Calculations on GaCdSbS (Pmn2₁, no. 31) with DFT (r2SCAN) yield a bulk modulus K of 55 GPa. With r2SCAN+U, we obtain for Cu2ZrO4 (I41/a) a bulk modulus K of 214 GPa. Calculations on Al₂ZnCuY (I4mm, no. 107) with DFT (r2SCAN) yield a bulk modulus K of 96 GPa. With r2SCAN+U, we obtain for CeB₂O₄Cl (P1̄, no. 2) a bulk modulus K of 80 GPa. Calculations on Ga₃InP₂As₂ (R3m, no. 160) (under 8 GPa) with DFT (r2SCAN) yield a bulk modulus K of 107 GPa. With DFT-PBEsol, we obtain for In₄Ni₃Cu (Im3̄m, no. 229) a bulk modulus K of 130 GPa. Calculations on spinel In₂MgO₄ with DFT (r2SCAN) yield a bulk modulus K of 148 GPa. Calculations on Zr₂HfScP₄ (P2/m, no. 10) with DFT (r2SCAN) yield a bulk modulus K of 134 GPa. With DFT (r2SCAN), we obtain for AuNi₃La₂Ge₄ (P4̄m2, no. 115) a bulk modulus K of 118 GPa. With r2SCAN+rVV10, we obtain for Cs₃O₄ (P1̄, no. 2) a bulk modulus K of 15 GPa. Calculations on PtCaSr (Pnma, no. 62) with DFT (r2SCAN) yield a bulk modulus K of 45 GPa. With DFT (r2SCAN), we obtain for Ce2Fe12P7 (P-6) a bulk modulus K of 143 GPa. Calculations on ZrHfCN (P4/mmm, no. 123) with DFT (r2SCAN) yield a bulk modulus K of 257 GPa. With DFT (r2SCAN), we obtain for PuSi (Pnma, no. 62) a bulk modulus K of 79 GPa. Calculations on Sn₂Fe (Fddd, no. 70) with DFT (r2SCAN) yield a bulk modulus K of 77 GPa. With r2SCAN, Reuss's bound at 300 K, we obtain for Mg₇Si₄O₁₆H₂ (C2, no. 5) a bulk modulus K of 138 GPa. As measured, Mg1.75SiH0.5O4 (alloy, hydrous wadsleyite, Imma) has a bulk modulus of 153 GPa (single crystal, isothermal, K' fixed at 4, high-pressure X-ray diffraction). With DFT (r2SCAN), we obtain for AlMg₁₁Ba (C2/m, no. 12) a bulk modulus K of 37 GPa. Calculations on AuCu₅ (Cmmm, no. 65) with DFT (r2SCAN) yield a bulk modulus K of 161 GPa. With DFT (r2SCAN), we obtain for RbC4O2N2H3S (C2/m) a bulk modulus K of 18 GPa. Calculations on InCu₈Sc₃ (P3m1, no. 156) with DFT (r2SCAN) yield a bulk modulus K of 120 GPa. With DFT (r2SCAN), we obtain for MgHf2Zn6 (P6/mmm) a bulk modulus K of 102 GPa. With r2SCAN+rVV10, we obtain for C₂₆H₂₄N₂NiO₂S₄ (P1̄, no. 2) a bulk modulus K of 12 GPa. With r2SCAN+rVV10, we obtain for MgPr₂Sb₄ (P4̄m2, no. 115) a bulk modulus K of 58 GPa. With DFT-PBEsol, we obtain for Zr₃B₃N (Cmcm, no. 63) a bulk modulus K of 229 GPa.